crystal, symmetry, case, functional, remark, result
amorphous InGaZnO4, -, "interstitial Al, mean over sites", r2SCAN, the same calculation in HSE06 failed its lab check; a learned potential made the glass; only 1 of 6 sites gave a value, E(+2/+3) - E_VBM 1.72 eV; E(+1/+2) - E_VBM 1.19 eV; E(+1/+3) - E_VBM 1.46 eV
Al4BaS7, Pmn21, S_i center, r2SCAN with HSE06 band edges, -, E(+1/+2) - E_VBM 0.64 eV; E_CBM - E(+1/+2) 3.51 eV; E(0/+1) - E_VBM 0.87 eV; E_CBM - E(0/+1) 3.29 eV; E(-2/0) - E_VBM 2.74 eV; E_CBM - E(-2/0) 1.41 eV
scheelite-type calcium selenate, -, V_Ca center, HSE06, -, E(0/+1) - E_VBM 1.19 eV; E_CBM - E(0/+1) 4.59 eV; E(-2/0) - E_VBM 1.62 eV; E_CBM - E(-2/0) 4.15 eV
rocksalt lead selenide, Fm-3m, Tl_Pb center, r2SCAN+rVV10 with HSE06 band edges, -, E(-1/0) - E_VBM 0.00 eV; E_CBM - E(-1/0) 0.72 eV